formula & space group & functional & remark & result \\
\hline
MnPdNi4 & No. 216 & HSE06 hybrid DFT & - & total magnetic moment 7.19 μB per formula unit \\
Mg2Ni4C & No. 139 & r2SCAN meta-GGA & - & total spin moment per formula unit 0.00 μB \\
Fe3Ni2Cu3 & P4mm & r2SCAN meta-GGA & - & magnetic moment per formula unit 10.27 μB \\
ZnSb2O4 & No. 135 & r2SCAN meta-GGA & - & magnetic moment per formula unit 0.00 μB \\
Zr3WN6 & No. 206 & r2SCAN meta-GGA & - & magnetic moment 0.00 μB/formula unit \\
TaPt & No. 51 & r2SCAN meta-GGA & the magnetic order is undecided & magnetic moment per formula unit 0.00 μB \\
WCoIr & No. 74 & rVV10 & doubtful: the result may owe much to the strain of another method's geometry; another spin order may be lower & total magnetic moment per formula unit 0.94 μB \\
GaGe3 & No. 122 & r²SCAN+rVV10 & - & total spin moment per formula unit 0.00 μB \\
Mn16O31N & No. 42 & r²SCAN+U & - & net magnetisation per formula unit 5.00 μB \\
Co10B3Sb & No. 225 & r2SCAN meta-GGA & - & net magnetic moment 10.62 μB per formula unit \\
CsMgNpS3 & Cmcm & r2SCAN meta-GGA & - & total spin moment 4.00 μB/formula unit \\
KMnS2 & No. 122 & DFT (PBE) & - & magnetic moment 0.00 μB/formula unit \\
Co5CuGa4 & P4/mmm & HSE06 hybrid DFT & other calculations of this phase find no net moment & net magnetic moment 6.11 μB/formula unit \\
CrF3 & No. 74 & r²SCAN+U & - & magnetic moment 0.00 μB/formula unit \\
TaO(PO4) & No. 19 & r2SCAN meta-GGA & - & total spin moment 0.00 μB/formula unit \\
CuAl2-type FeGe2 & - & AM05+SOC & other calculations of this phase find no net moment & total magnetic moment 1.07 μB per formula unit \\
Sb2SiTe5 & No. 139 & r²SCAN+rVV10 & - & magnetic moment 0.00 μB/formula unit \\
NaVF3 & R3c & r²SCAN+U & - & net magnetic moment 0.00 μB per formula unit \\
Sr3Zn2In4P6 & R-3m & r2SCAN meta-GGA & - & magnetic moment 0.00 μB/formula unit \\
Cs2NbCl6 & I4/mmm & r²SCAN+rVV10 & - & magnetic moment 0.00 μB per formula unit \\
AgScMo2O8 & No. 164 & r2SCAN meta-GGA & - & total spin moment per formula unit 0.00 μB \\
CsB4CN3 & No. 63 & r2SCAN meta-GGA & - & total spin moment 0.00 μB/formula unit \\
CaIn2O4 & No. 227 & HSE06 hybrid DFT & - & magnetic moment per formula unit 0.00 μB \\
CuHg2AlS4 & No. 82 & r2SCAN meta-GGA & - & total magnetic moment 0.00 μB per formula unit \\